compound, space group, theory, result
tetragonal SnLa₂, I4/mmm, r2SCAN+rVV10, elastic shear modulus 29 GPa; elastic modulus (E) 72 GPa
tetragonal In₄YSr₃, P4/mmm, r2SCAN, elastic shear modulus 19.9 GPa; elastic modulus (E) 50.5 GPa; transverse contraction ratio 0.27; theoretical density 5.35 g/cm^3; bulk modulus B 36.3 GPa; elastic anisotropy (universal index) 2.9
orthorhombic Ag₂GeTe₂Se, Cmc2₁, r2SCAN+rVV10, elastic shear modulus 12.8 GPa; elastic modulus (E) 35.3 GPa; transverse contraction ratio 0.38; theoretical density 5.98 g/cm^3; bulk modulus B 48.1 GPa; elastic anisotropy (universal index) 0.30
monoclinic PtGdF₇, P2₁/c, r2SCAN, elastic shear modulus 30.3 GPa; elastic modulus (E) 76.3 GPa; transverse contraction ratio 0.26; theoretical density 6.21 g/cm^3; bulk modulus B 50.7 GPa; elastic anisotropy (universal index) 2.6